r2SCAN+rVV10 run on ZnN4H8Cl2 [C2/m] finished: mean on site force constant (Zn) = 117 N/m, mean on site force constant (N) = 770 N/m, mean on site force constant (H) = 271 N/m, mean on site force constant (Cl) = 47 N/m
r2SCAN meta-GGA run on rhombohedral V3GaCoSe8 [No. 160] finished: mean on site force constant (Co) = 120 N/m, mean on site force constant (Ga) = 150 N/m, mean on site force constant (V) = 179 N/m, mean on site force constant (Se) = 134 N/m